* Si1 Sn1 (Pm-3m): PBE unit cell volume (2 atoms) 42.55 Å³, volume per atom 21.28 Å³
* Au2 Ta3 (I4/mmm): optB86b-vdW unit cell volume 175.5 Å³, number of formula units Z 2
* Al3 N4 Sc1 (P3m1): PBE unit cell volume 92.70 Å³, number of formula units Z 1
* Al2 Ba2 Nb1 O12 Sr2 Ta1 (Pmmm): HSE06 unit cell volume 243.2 Å³, number of atoms in the cell 20, volume per atom 12.16 Å³
* Ge1 Si1 (P6₃/mmc): PBEsol volume of the unit cell 70.76 Å³, number of atoms in the cell 4
* Nb1 Ta1 W2 (P4/mmm): PBEsol conventional cell volume 65.99 Å³, number of formula units Z 1
* Ag1 Br2 Cl4 Cs2 Ge1 (I4/mmm): r²SCAN+rVV10 unit cell volume 570.0 Å³, number of formula units Z 2
* Pd15Ga4Bi (P4/mmm): r²SCAN cell volume V 303.2 Å³, number of formula units Z 1, volume per atom 15.16 Å³
* Mo1 Nb1 (Cmmm): PBEsol unit cell volume 65.12 Å³, number of formula units Z 2
* BaAg2Si2 (I4/mmm): PBEsol volume of the unit cell 208.7 Å³, number of atoms in the cell 10
* calcium manganate (P6₃/mmc): LDA (remark: not the ground state) unit-cell volume 209.4 Å³, number of atoms in the cell 20
* As1 B12 P1 (R3m): r²SCAN unit cell volume (hexagonal axes) 377.1 Å³, number of formula units Z 3, volume per atom 8.979 Å³
* Au4 Pd2 Sr1 (I4/mmm): PBEsol unit-cell volume (Z = 2) 260.0 Å³
* Cl1 I1 Rb2 (R-3m): RPBE volume of the conventional unit cell (hexagonal axes) 589.2 Å³, number of formula units Z 3
* Ag2 Ge1 Te4 Zn1 (I-4): PBEsol volume of the conventional unit cell 473.6 Å³, number of atoms in the cell 16, volume per atom 29.60 Å³
* Br1 Se2 (C2/m): PET-MAD-S 1.6+D3(BJ) (machine-learned potential) cell volume 335.6 Å³, number of formula units Z 4